Computed values

formula  symmetry  system  functional  transition level ε(+/0) measured from the VBM [eV]  transition level ε(+/0) measured down from the CBM [eV]  transition level ε(0/−) measured from the VBM [eV]  transition level ε(0/−) measured down from the CBM [eV]
AuInS  P21/c  interstitial H  DD-RSH-CAM  1.29  0.02  1.30  0.00